| formula | symmetry | system | method | remark | result |
|---|---|---|---|---|---|
| melt-quenched amorphous hafnium lanthanum aluminum zirconium oxynitride (Hf0.37La0.31Al0.25Zr0.07O1.209N0.341) | - | - | r²SCAN+rVV10 | a learned potential made the glass | harmonic heat capacity at 100 K 0.144 J g⁻¹ K⁻¹; harmonic heat capacity at 150 K 0.210 J g⁻¹ K⁻¹; harmonic heat capacity at 200 K 0.262 J g⁻¹ K⁻¹; harmonic heat capacity at 250 K 0.301 J g⁻¹ K⁻¹; harmonic heat capacity at 300 K 0.330 J g⁻¹ K⁻¹; harmonic heat capacity at 400 K 0.367 J g⁻¹ K⁻¹ |
| Zn2NiTa2O8 (zinc nickel tantalum oxide) | C2/c, No. 15 | - | r²SCAN+U | - | bulk modulus K 156 GPa |
| TlTbS2 (thallium terbium sulfide) | R-3m, No. 166 | n-type carriers | hybrid DFT (HSE06) | - | thermoelectric power (TEP) at 300 K with doping of 1e+18 per cubic centimetre -604 uV/K; thermoelectric power (TEP) at 300 K with doping of 1e+19 per cubic centimetre -406 uV/K; thermoelectric power (TEP) at 300 K with doping of 1e+20 per cubic centimetre -209 uV/K; thermoelectric power (TEP) at 300 K with doping of 1e+21 per cubic centimetre -77 uV/K |
| intermetallic Mg5RuZn6 | Cmmm, No. 65 | - | DFT (r2SCAN) | - | ε2 at 0.5 eV excluding the intraband (Drude) term 73; ε2 at 0.75 eV excluding the intraband (Drude) term 56; ε2 at 1 eV excluding the intraband (Drude) term 40; ε2 at 1.25 eV excluding the intraband (Drude) term 35; ε2 at 1.5 eV excluding the intraband (Drude) term 40; ε2 at 2 eV excluding the intraband (Drude) term 29 |